r²SCAN run on Li2Ge (Cmcm) finished: lowest Γ-point phonon frequency excluding acoustic modes (imaginary reported as negative) = -39.36 1/cm